We ran MACE-MPA-0 (machine-learned potential) on barium tantalum oxide (Ba2Ta15O32) [No. 148] and found that its elastic modulus C44 is 68.13 GPa, its Poisson's ratio ν_H in the Hill approximation is 0.289, its aggregate compressional wave velocity V_P is 4.947 km s⁻¹, its transverse acoustic velocity v_T in polycrystalline form is 2.694 km s⁻¹ and its elastic Debye temperature θ_D is 379.9 K.
When the tetragonal Ti5Si4(100)/cubic BAs(111)A interface, lattice match 4 is calculated with r2SCAN+rVV10 with HSE06 band edges (remark: this method failed a lab check: a barrier's change between two metals on one substrate), the electron Schottky barrier is 1.20 eV and the hole Schottky barrier is 0.553 eV.
When Ni2MnTi3(AsO4)6 [No. 146] is calculated with r2SCAN+U, the elastic shear modulus is 46 GPa and the tensile modulus is 122 GPa.
We ran r2SCAN on Mg2Al3Sn [R-3m] and found that its CIELAB lightness is 91, its a* is -1, its b* coordinate in CIELAB colour space is -2 and its colour coordinate C* (CIELAB) is 2.
When Rb4PdSbCl12 [P4/mmm] is calculated with r2SCAN+rVV10, the magnetic moment is 0.0 μB/atom.
We ran r2SCAN+rVV10 on C30H34Co2N4O8 [No. 2] and found that its number of 2p electrons per nitrogen atom in filled states is 3.4, its centre of gravity of the occupied N 2p states with respect to the top of the valence band is -5.41 eV, its number of 1s electrons per hydrogen atom in filled states is 0.7, its centre of gravity of the occupied H 1s states with respect to the top of the valence band is -6.06 eV, its number of 3d electrons per cobalt atom in filled states is 7.2 and its centre of gravity of the occupied Co 3d states with respect to the top of the valence band is -2.06 eV.
We ran r2SCAN on BaZrSi3O9 [P-6c2] (at 300 K) and found that its lattice thermal conductivity κ_L in the a direction is 2.2 W/(m·K), its lattice thermal conductivity κ_l in the b direction is 2.2 W/(m·K) and its phonon thermal conductivity parallel to c is 3.4 W/(m·K).
We ran r2SCAN+rVV10 on Li2Nb4O11 [C2/m] and found that its ∂E_g/∂p is 30.3 meV/GPa, its calculated hydrostatic deformation potential of the gap (dE_g/dlnV) is -1.82 eV, its calculated direct-gap volume deformation potential a_V is -0.76 eV and its B is 60.0 GPa.
We ran r2SCAN + spin-orbit coupling on holes in Na2TiGeO5 [P4/nmm] and found that its maximum power factor divided by relaxation time at room temperature is 11 ×10¹⁰ W/(m K² s), its maximum power factor divided by relaxation time at 600 K is 19 ×10¹⁰ W/(m K² s) and its maximum power factor divided by relaxation time at 900 K is 23 ×10¹⁰ W/(m K² s).
When palladium selenide (Pd5Se2) [No. 15] is calculated with r2SCAN, the density of states at the Fermi level is 0.52 per eV per atom.
We ran r2SCAN on Be3GeAs2Te2 [P-4m2] and found that its bulk modulus B is 68 GPa.
We ran r2SCAN+rVV10 on silver tin telluride (Ag12SnTe7) [No. 148] and found that its centre of gravity of the occupied Te 5s states with respect to the top of the valence band is -11.63 eV, its number of 5p electrons per tellurium atom in filled states is 4.6 and its centre of gravity of the occupied Te 5p states with respect to the top of the valence band is -3.07 eV.